First-principles data

[r2SCAN] Ge2N2O (Cmc21): volume of the unit cell (Z = 4) = 277.1 Å³
[r2SCAN] YMnNi2 (R-3m): volume of the unit cell (hexagonal axes, Z = 3) = 200.9 Å³
[r2SCAN] RbCeHgO3 (Pmmn): volume of the unit cell = 1385 Å³, number of formula units Z = 12
[SevenNet-0 (machine-learned potential)] Rb2BaIrO4 (P-4m2): volume of the unit cell = 159.3 Å³, number of formula units Z = 1
[PET-OMat-S (machine-learned potential)] CdBeSeTe (P3m1): volume of the unit cell (Z = 1) = 104.4 Å³
[PBEsol] Sc2Cu4Ni2Ge (C2/m): volume of the unit cell (18 atoms) = 246.9 Å³
[SevenNet-l3i5 (machine-learned potential)] Lu2NO (Fd-3m): volume of the unit cell (Z = 16) = 829.1 Å³
[PET-MAD-S 1.6 (machine-learned potential)] LaIrPb3 (I4mm): volume of the unit cell = 279.0 Å³, number of atoms in the cell = 10, volume per atom = 27.90 Å³
[r2SCAN+U] Ra3Bi2FeO9 (P-3m1): volume of the unit cell = 231.6 Å³, number of atoms in the cell = 15
[r2SCAN+rVV10] Sn2SeS3 (Pm): volume of the unit cell = 143.5 Å³, number of formula units Z = 1, volume per atom = 23.92 Å³
[B1WC] BeSe (P42/mnm): volume of the unit cell = 140.8 Å³, number of atoms in the cell = 8
[PET-OMat-S (machine-learned potential)] Cu3Zn (R-3m): volume of the unit cell (hexagonal axes, 12 atoms) = 148.8 Å³